Au₃ScO₆ (P1̄), p-type conduction; HSE06 with spin–orbit coupling; Seebeck coefficient at 900 K (doping 1e+18 per cm³): 774 μV/K; Seebeck coefficient at 900 K (doping 1e+19 per cm³): 576 μV/K; Seebeck coefficient at 900 K (doping 1e+20 per cm³): 380 μV/K; Seebeck coefficient at 900 K (doping 1e+21 per cm³): 196 μV/K
Li₂CaSiO₄ (lithium calcium silicate) (I4̄2m), p-type conduction; r2SCAN with spin–orbit coupling; Seebeck coefficient at 900 K (doping 1e+18 per cm³): 848 μV/K; Seebeck coefficient at 900 K (doping 1e+19 per cm³): 649 μV/K; Seebeck coefficient at 900 K (doping 1e+20 per cm³): 452 μV/K; Seebeck coefficient at 900 K (doping 1e+21 per cm³): 263 μV/K
BaPd₂P₂ (P4/mmm), p-type conduction; r2SCAN with spin–orbit coupling (remark: The undoped crystal's own electrons and holes change the coefficient by 10 μV/K or more up to 10²¹ per cm³ at 300 K, up to 10²¹ at 600 K and up to 10²¹ at 900 K, and the second set's often at heavier doping and lower temperature too. Those values, of which some even have their sign reversed, hang on the overlap, and on giving electrons and holes the same relaxation time. r2SCAN can close a real gap); Seebeck coefficient at 900 K (doping 1e+18 per cm³): -7 μV/K; Seebeck coefficient at 900 K (doping 1e+19 per cm³): -7 μV/K; Seebeck coefficient at 900 K (doping 1e+20 per cm³): -7 μV/K; Seebeck coefficient at 900 K (doping 1e+21 per cm³): -12 μV/K
Sr₃Ga₃Ge₂NbO₁₄ (P321), p-type conduction; HSE06 with spin–orbit coupling; Seebeck coefficient at 900 K (doping 1e+18 per cm³): 822 μV/K; Seebeck coefficient at 900 K (doping 1e+19 per cm³): 624 μV/K; Seebeck coefficient at 900 K (doping 1e+20 per cm³): 425 μV/K; Seebeck coefficient at 900 K (doping 1e+21 per cm³): 226 μV/K
Hg₂CdO₂(SO₄) (P1̄), electron transport; HSE06 with spin–orbit coupling; Seebeck coefficient at 900 K (doping 1e+18 per cm³): -548 μV/K; Seebeck coefficient at 900 K (doping 1e+19 per cm³): -351 μV/K; Seebeck coefficient at 900 K (doping 1e+20 per cm³): -167 μV/K
ThAs₂ (thorium diarsenide) (Pnma), p-type conduction; HSE06 with spin–orbit coupling; Seebeck coefficient at 900 K (doping 1e+18 per cm³): 35 μV/K; Seebeck coefficient at 900 K (doping 1e+19 per cm³): 37 μV/K; Seebeck coefficient at 900 K (doping 1e+20 per cm³): 58 μV/K; Seebeck coefficient at 900 K (doping 1e+21 per cm³): 62 μV/K
Ba₄Ti₃O₁₀ (Fmm2), p-type conduction; HSE06 with spin–orbit coupling; Seebeck coefficient at 900 K (doping 1e+18 per cm³): 839 μV/K; Seebeck coefficient at 900 K (doping 1e+19 per cm³): 641 μV/K; Seebeck coefficient at 900 K (doping 1e+20 per cm³): 442 μV/K; Seebeck coefficient at 900 K (doping 1e+21 per cm³): 242 μV/K
Mo2Se3S (P-6m2), holes; r2SCAN with spin–orbit coupling (remark: The undoped crystal's own electrons and holes change the coefficient by 10 μV/K or more up to 10¹⁹ per cm³ at 600 K and up to 10¹⁹ at 900 K, and the second set's often at heavier doping and lower temperature too. Those values, of which some even have their sign reversed, hang on the gap, and on giving electrons and holes the same relaxation time. r2SCAN usually makes a gap too narrow); Seebeck coefficient at 900 K (doping 1e+19 per cm³): 157 μV/K; Seebeck coefficient at 900 K (doping 1e+20 per cm³): 272 μV/K; Seebeck coefficient at 900 K (doping 1e+21 per cm³): 128 μV/K
ScIrGe (Pnma), electron transport; r2SCAN with spin–orbit coupling (remark: The undoped crystal's own electrons and holes change the coefficient by 10 μV/K or more up to 10²¹ per cm³ at 300 K, up to 10²¹ at 600 K and up to 10²¹ at 900 K, and the second set's often at heavier doping and lower temperature too. Those values hang on the overlap, and on giving electrons and holes the same relaxation time. HSE06 gives these bands no gap); Seebeck coefficient at 900 K (doping 1e+18 per cm³): -5 μV/K; Seebeck coefficient at 900 K (doping 1e+19 per cm³): -6 μV/K; Seebeck coefficient at 900 K (doping 1e+20 per cm³): -7 μV/K; Seebeck coefficient at 900 K (doping 1e+21 per cm³): -22 μV/K
Mg₂TaN₃ (C2/c), p-type conduction; r2SCAN with spin–orbit coupling; Seebeck coefficient at 900 K (doping 1e+18 per cm³): 612 μV/K; Seebeck coefficient at 900 K (doping 1e+19 per cm³): 415 μV/K; Seebeck coefficient at 900 K (doping 1e+20 per cm³): 228 μV/K; Seebeck coefficient at 900 K (doping 1e+21 per cm³): 115 μV/K
AuBr (gold(I) bromide) (P4₂/ncm), electron transport; HSE06 with spin–orbit coupling; Seebeck coefficient at 900 K (doping 1e+18 per cm³): -711 μV/K; Seebeck coefficient at 900 K (doping 1e+19 per cm³): -514 μV/K; Seebeck coefficient at 900 K (doping 1e+20 per cm³): -323 μV/K; Seebeck coefficient at 900 K (doping 1e+21 per cm³): -158 μV/K
CsAlCl₄ (cesium tetrachloroaluminate) (Pnma), p-type conduction; HSE06 with spin–orbit coupling (remark: The holes are so heavy that they may hop rather than move in bands, which the calculation assumes); Seebeck coefficient at 900 K (doping 1e+18 per cm³): 818 μV/K; Seebeck coefficient at 900 K (doping 1e+19 per cm³): 620 μV/K; Seebeck coefficient at 900 K (doping 1e+20 per cm³): 422 μV/K; Seebeck coefficient at 900 K (doping 1e+21 per cm³): 226 μV/K